Calculated properties

Ca(VxSc1−x)2O4 (x = 0.875) in #14, statistically disordered mixed crystal | r2SCAN+U | mean sizes of spin moments in atomic spheres (V): 1.50 μB